Calculated properties

[r²SCAN] monoclinic Zr3Fe (C2/m, No. 12), (001)-oriented surface, terminated by Zr over Fe: scalar surface stress ½ Tr f (positive if tensile) = 1.1 N/m
[r2SCAN+U] monoclinic V3O(PO4)3 (P21/m, No. 11): average Bader volume per V atom = 7.7 Å^3, average Bader volume per P atom = 2.8 Å^3, average Bader volume per O atom = 15.5 Å^3
[r2SCAN+D4] zinc-blende GaN (F-43m, No. 216): calculated bandgap = 2.24 eV; vs measured: band gap = 3.3 eV (zincblende, low temperature)
[r2SCAN+rVV10] orthorhombic Sr3ScP3 (Pnma, No. 62): mean net atomic charge of Sr from Bader analysis = 1.42 e, mean net atomic charge of Sc from Bader analysis = 1.63 e, mean net atomic charge of P from Bader analysis = -1.97 e
[HSE06+SOC] tetragonal Sr3TiO5 (I4/mcm, No. 140), free holes: highest power factor normalised by the relaxation time at 300 K = 44 ×10¹⁰ W/(m K² s), highest power factor normalised by the relaxation time at 600 K = 71 ×10¹⁰ W/(m K² s), highest power factor normalised by the relaxation time at 900 K = 84 ×10¹⁰ W/(m K² s)
[r2SCAN+rVV10] ZnF2 (110) with a Pb (111) overlayer (remark: this method failed a lab check: a work of adhesion's change between two substrates): W_sep = 0.42 J m-2, metal–substrate work of adhesion W_a (not exceeding 2σ_metal) = 0.42 J m-2, Young contact angle θ_Y = 95 °
[PBEsol] cubic Li16Cu5Al11 (F-43m, No. 216): modulus of rigidity (G) = 42 GPa, elastic modulus (E) = 100 GPa
[AM05] zinc-blende AlAs (F-43m, No. 216): calculated lowest direct bandgap = 1.95 eV; vs measured: smallest direct gap = 3.03 eV (zincblende, 300 K, excitonic gap, photoluminescence)